Calculated properties

When monoclinic SnRu3Nb3GeSi2 (space group Pm) is calculated with r²SCAN, the unit-cell volume (10 atoms) is 171.1 Å³ and the volume per atom is 17.11 Å³.
When Ti5Ru4Cu4 (space group I4/mmm) is calculated with r²SCAN, the unit-cell volume is 356.2 Å³, the number of formula units Z is 2 and the volume per atom is 13.70 Å³.
When triclinic CH3SCl3 (space group P-1) is calculated with r²SCAN+D4, the unit-cell volume (Z = 2) is 268.6 Å³.
We ran PBE on tetragonal TiPbLiH6 (space group P42/mmc) and found that its unit-cell volume is 207.7 Å³, its number of formula units Z is 2 and its volume per atom is 11.54 Å³.
When monoclinic GaAlSc2Mg2O8 (space group Pm) is calculated with MACE-MPA-0 (machine-learned potential), the unit-cell volume is 158.6 Å³ and the number of formula units Z is 1.
We ran r²SCAN on trigonal AlNb3CN (space group P-3m1) and found that its unit-cell volume (Z = 2) is 159.3 Å³.
We ran PBEsol on monoclinic W2TaC3 (space group Pm) and found that its unit-cell volume is 63.72 Å³ and its number of formula units Z is 1.
We ran PET-OMAD-S (machine-learned potential) on trigonal MoWN2 (space group P3m1) and found that its unit-cell volume is 45.97 Å³ and its number of formula units Z is 1.
We ran r²SCAN on cubic Ga2Ni21B6 (space group Fm-3m) and found that its unit-cell volume is 1115 Å³, its number of atoms in the cell is 116 and its volume per atom is 9.610 Å³.
When tetragonal VMnLa2O6 (space group P4/mmm) is calculated with PBE, the unit-cell volume (Z = 1) is 119.1 Å³.
When tetragonal ordered In0.75Ga0.25Se (space group I-42m) is calculated with PBEsol, the unit-cell volume (16 atoms) is 408.7 Å³ and the volume per atom is 25.55 Å³.
When tetragonal Al3Ga4InSr2 (space group P-4m2) is calculated with r²SCAN, the unit-cell volume is 221.6 Å³ and the number of formula units Z is 1.
When tetragonal Bi2Ni4Zr3Sb2 (space group I-42m) is calculated with r²SCAN, the unit-cell volume (22 atoms) is 455.6 Å³.
When tetragonal Fe2TiZr (space group P4/mmm) is calculated with r²SCAN, the unit-cell volume is 56.85 Å³ and the number of formula units Z is 1.
When trigonal CaH2S2 (space group P-3m1) is calculated with r²SCAN+rVV10, the unit-cell volume is 94.91 Å³ and the number of atoms in the cell is 5.
When orthorhombic GaV5C2 (space group Immm) is calculated with r²SCAN, the unit-cell volume (16 atoms) is 181.1 Å³ and the volume per atom is 11.32 Å³.
When Ti9Al3C2N (space group P-3m1) is calculated with r²SCAN, the unit-cell volume (Z = 1) is 214.7 Å³ and the volume per atom is 14.31 Å³.
We ran PBEsol on ReWMoO9 (space group P2/m) and found that its unit-cell volume (12 atoms) is 176.7 Å³ and its volume per atom is 14.73 Å³.
When monoclinic C14H24Pb2 (space group C2/m) is calculated with HSE06+D3, the unit-cell volume is 889.6 Å³, the number of formula units Z is 2 and the volume per atom is 11.12 Å³.
When trigonal Pd2ZrCeSb2 (space group P-3m1) is calculated with PBEsol (remark: not the ground state), the unit-cell volume is 126.6 Å³ and the number of formula units Z is 1.
We ran r²SCAN on tetragonal In2Ni4Ir2C (space group P4/mmm) and found that its unit-cell volume (9 atoms) is 116.1 Å³.
When K2HgTe2 (space group I4/mmm) is calculated with r²SCAN+D3(BJ), the unit-cell volume is 446.8 Å³ and the number of formula units Z is 2.
We ran r²SCAN on orthorhombic Bi2GeO5 (space group Cmc21) and found that its unit-cell volume is 468.6 Å³, its number of atoms in the cell is 32 and its volume per atom is 14.64 Å³.
When monoclinic Bi4SOSe2Cl4 (space group Cm) is calculated with rVV10, the unit-cell volume (Z = 2) is 659.2 Å³ and the volume per atom is 27.47 Å³.
When Fe3NiSi (space group P213) is calculated with r²SCAN, the unit-cell volume (Z = 4) is 231.2 Å³.
When tetragonal NbTi4N5 (space group I4/m) is calculated with r²SCAN, the unit-cell volume (20 atoms) is 195.7 Å³ and the volume per atom is 9.787 Å³.
When orthorhombic ZrMgN2 (space group Pnma) is calculated with PET-OMat-S (machine-learned potential), the unit-cell volume is 215.4 Å³ and the number of atoms in the cell is 16.
We ran PET-OMat-S+D3(BJ) (machine-learned potential) on tetragonal ZnBeS2 (space group I-42d) and found that its unit-cell volume is 263.3 Å³ and its number of formula units Z is 4.
When In5GaAsP3Sb2 (space group P1) is calculated with HSE06, the unit-cell volume is 336.3 Å³ and the number of formula units Z is 1.
When orthorhombic ThCuTlSe3 (space group Cmcm) is calculated with r²SCAN, the unit-cell volume (24 atoms) is 667.4 Å³.
When hexagonal HfK2H6 (space group P-62m) is calculated with HSE06, the unit-cell volume is 113.1 Å³ and the number of atoms in the cell is 9.
We ran PBEsol on IrRh2Sn (space group I4/mmm) and found that its unit-cell volume is 120.0 Å³, its number of atoms in the cell is 8 and its volume per atom is 15.00 Å³.